Simulation summary

In$_6$P$_3$AsSb$_2$ (No. 156)
functional: r2SCAN+D3(BJ)-ATM+SOC
unit cell volume: 346.1 Å³
number of atoms in the cell: 12

In$_2$B$_2$N$_2$SbAs (No. 8)
functional: HISS
unit cell volume: 250.0 Å³
number of atoms in the cell: 16

Pt$_2$IrNi$_9$ (No. 123)
functional: r²SCAN
volume of the unit cell (12 atoms): 141.8 Å³

VTaN$_2$ (No. 187)
functional: MACE-MPA-0 (machine-learned potential)
unit cell volume: 39.77 Å³
number of formula units Z: 1

HI (No. 86)
functional: r2SCAN+rVV10
volume of the unit cell: 452.5 Å³
number of atoms in the cell: 16

PtSc (No. 63)
functional: SevenNet-l3i5 (machine-learned potential)
cell volume V (8 atoms): 153.1 Å³
volume per atom: 19.14 Å³

K$_2$BH$_4$Cl (No. 115)
functional: r2SCAN+rVV10
volume of the unit cell: 131.0 Å³
number of atoms in the cell: 8

Zn$_2$TiSi (No. 123)
functional: r²SCAN
unit-cell volume (Z = 1): 56.07 Å³

Cd$_7$SSe$_3$Te$_3$ (No. 8)
functional: r²SCAN
unit cell volume (28 atoms): 703.6 Å³
volume per atom: 25.13 Å³

SnPdCuAg (No. 216)
functional: GGA-PBEsol
cell volume (16 atoms): 254.4 Å³
volume per atom: 15.90 Å³

Pd$_3$Na$_2$Se$_4$ (No. 69)
functional: HSE
volume of the unit cell (36 atoms): 838.2 Å³
volume per atom: 23.28 Å³

Tl$_3$Ca$_3$Se$_2$SCl$_3$ (No. 8)
functional: rVV10
unit cell volume (Z = 2): 701.6 Å³

ordered Sc$_{0.5}$In$_{0.25}$Al$_{0.25}$N (No. 8)
functional: r²SCAN
unit-cell volume (16 atoms): 176.0 Å³

Ga$_4$PAs$_3$ (No. 121)
functional: PET-OMAD-S (machine-learned potential)
unit cell volume: 352.2 Å³
number of formula units Z: 2

PAsO4 (Pnma)
functional: rev-vdW-DF2
unit cell volume (Z = 4): 300.6 Å³

HgIn2S4 (Fd-3m)
functional: B3LYP
unit cell volume: 1370 Å³
number of formula units Z: 8
volume per atom: 24.46 Å³

Pb$_2$MgCaP$_4$ (No. 121)
functional: GGA-PBEsol
cell volume V (16 atoms): 451.1 Å³

GaAl$_2$Co$_2$ (No. 164)
functional: SevenNet-l3i5 (machine-learned potential)
volume of the conventional unit cell: 68.39 Å³
number of formula units Z: 1

Ni3Si (Pm-3m)
functional: vdW-DF3-opt2
unit-cell volume: 42.40 Å³
number of formula units Z: 1
volume per atom: 10.60 Å³

MnCu$_4$S$_4$ (No. 121)
functional: r²SCAN
conventional cell volume (Z = 2): 302.9 Å³
volume per atom: 16.83 Å³

TiKTe$_2$ (No. 160)
functional: HSE
unit-cell volume (hexagonal axes, Z = 3): 371.9 Å³
volume per atom: 30.99 Å³

MoWSe$_4$ (No. 51)
functional: rev-vdW-DF2
conventional cell volume: 246.8 Å³
number of formula units Z: 2

NbPF$_{10}$ (No. 2)
functional: r2SCAN+rVV10
unit cell volume (24 atoms): 315.1 Å³

Ca2GaSn (P4/mmm)
functional: PET-OMat-S (machine-learned potential)
conventional cell volume (Z = 1): 107.8 Å³

MgLi2SnSSe3 (Cm)
functional: r²SCAN
volume of the conventional unit cell: 394.3 Å³
number of atoms in the cell: 16

Hg$_5$STe$_4$ (No. 160)
functional: GGA-PBE
volume of the conventional unit cell (hexagonal axes): 1045 Å³
number of formula units Z: 3

PdSi$_2$ (No. 139)
functional: r²SCAN
unit cell volume (Z = 2): 90.06 Å³
volume per atom: 15.01 Å³

Er$_2$CCl$_2$ (No. 164)
functional: rVV10
volume of the conventional unit cell (5 atoms): 107.7 Å³

Al$_5$Ni (No. 38)
functional: MACE-MPA-0 (machine-learned potential)
volume of the unit cell: 179.0 Å³
number of formula units Z: 2
volume per atom: 14.92 Å³

ScBiAg$_2$Se$_4$ (No. 38)
functional: r²SCAN
unit cell volume: 442.9 Å³
number of atoms in the cell: 16

Sb$_2$InP$_3$ (No. 187)
functional: WC
volume of the unit cell (Z = 1): 159.5 Å³
volume per atom: 26.58 Å³

Hg2IBr3 (Pmm2)
functional: r2SCAN+rVV10
volume of the unit cell: 205.8 Å³
number of formula units Z: 1
volume per atom: 34.30 Å³